DFT results

Task: estimate the r²SCAN result for YCrB4 in Pbam.
Answer: average Bader volume per Y atom 12.5 Å³, average Bader volume per Cr atom 9.6 Å³ and average Bader volume per B atom 9.2 Å³

Task: estimate the PBEsol result for CuAgAl2Te4 in P1.
Answer: volume 28.6 Å^3/atom

Q: What does r2SCAN with HSE06 band edges give for a sulfur-on-arsenic substitution (S_As) in FeSi4As4 in P1 (1a site (0.16, 0.02, 0.31), most favorable growth conditions for the defect)?
A: The energy of formation for net charge +1 with the electron chemical potential at the VBM is -0.20 eV, the energy of formation for net charge 0 with the electron chemical potential at the VBM is 1.51 eV and the energy of formation for net charge -1 with the electron chemical potential at the VBM is 3.50 eV.

Q: What does r²SCAN give for Au4Ga2Sn5 in C2/m?
A: The second-order elastic constant C11 is 91.1 GPa, the second-order elastic constant C12 is 74.5 GPa, the second-order elastic constant C13 is 63.9 GPa, the second-order elastic constant C22 is 70.5 GPa, the second-order elastic constant C23 is 57.9 GPa and the second-order elastic constant C33 is 100 GPa.

Task: estimate the r²SCAN result for GdYPt2Ga4 in Amm2.
Answer: plasma energy 3.70 eV, root mean square (RMS) electron velocity on the Fermi surface 5.24 ×10⁵ m/s, product of resistivity and mean free path 20.4 ×10⁻¹⁶ Ω m², smallest intraband plasma frequency 3.44 eV, highest plasma frequency ωp in any direction 3.93 eV and ρ × λ (best axis) 18.7 ×10⁻¹⁶ Ω m²

Task: estimate the TM result for a (110) film of PdCd (about 11 Å thick, with Hg for the outermost Cd).
Answer: WF 4.33 eV

Q: What does r²SCAN give for YCuS2 (001) in P2_12_12_1 (outermost layer S, subsurface YCu)?
A: The tensile surface stress τ averaged over in-plane directions is 0.9 N/m.

Task: estimate the r2SCAN+U result for SrAcCrO4 in I4mm.
Answer: electric field gradient (EFG) Vzz at strontium nuclei -2.93 ×10²¹ V/m², quadrupole asymmetry parameter for strontium 0.00, unsigned quadrupole coupling constant (QCC) of Sr 21.6 MHz, maximum strontium nuclear quadrupole resonance (NQR) frequency 3.60 MHz, electric field gradient (EFG) Vzz at chromium nuclei 2.86 ×10²¹ V/m² and quadrupole asymmetry parameter for chromium 0.00

Q: What does r²SCAN give for Fe3Al3Sn2 in P-1?
A: The net magnetization is 0.00 μ_B/atom.

Task: estimate the r²SCAN result for Ti4FeIr3 in I4/mmm.
Answer: density of states at the Fermi level with spin-orbit coupling 0.49 per eV per atom and cohesive energy per atom with spin-orbit coupling (SOC) 6.08 eV per atom

Q: What does PBEsol give for ordered Sc0.4In0.2Ga0.4N (001) in C2/m (film 9.9 angstroms in thickness)?
A: The surface formation energy is 1.90 J/m².

Q: What does r²SCAN give for FeRh3 in I4/mmm?
A: The shear modulus is 123 GPa, the modulus of elasticity is 315 GPa, the Poisson's ratio is 0.28, the calculated density is 11.2 g cm⁻³, the K is 244 GPa and the universal anisotropy is 0.69.

Task: estimate the HSE06 result for a vacant gallium site (Va_Ga) in ordered GaSb0.75As0.25 in P-43m (remark: further charges may be stable).
Answer: (-1/+1) transition level above the valence band 0.16 eV, (-1/+1) transition level below the conduction band 0.31 eV, (-2/-1) double acceptor level above the valence band 0.29 eV and (-2/-1) double acceptor level below the conduction band 0.17 eV

Task: estimate the r²SCAN result for SrNi2 in C2/m.
Answer: Re εr at 633 nm wavelength -1.9 and imaginary dielectric function ε2(633 nm) 15

Task: estimate the r²SCAN result for La3Bi5O12 in I-43m.
Answer: shear modulus 35.2 GPa, modulus of elasticity 87.3 GPa, Poisson's ratio 0.24, calculated density 7.50 g cm⁻³, K 55.5 GPa and universal anisotropy 0.11

Task: estimate the r2SCAN+rVV10 result for C12H13NO3S in P21.
Answer: electric field gradient (EFG) Vzz at nitrogen nuclei -8.64 ×10²¹ V/m², quadrupole asymmetry parameter for nitrogen 0.39, unsigned quadrupole coupling constant (QCC) of N 4.27 MHz, maximum nitrogen nuclear quadrupole resonance (NQR) frequency 3.62 MHz, electric field gradient (EFG) Vzz at sulfur nuclei 17.8 ×10²¹ V/m² and quadrupole asymmetry parameter for sulfur 0.99